{"compound": "24R-silicon carbide", "method": "r²SCAN+rVV10", "ρ [g/cc]": 3.23, "signed distance to the hull of all other phases (positive above) [meV atom⁻¹]": -318, "cohesive energy Ec [eV per atom]": 6.59, "measured": "SiC (4H, P63mc): density = 3.2 g/cm³; SiC (phase not stated): cohesive energy = 6.15 eV per atom"}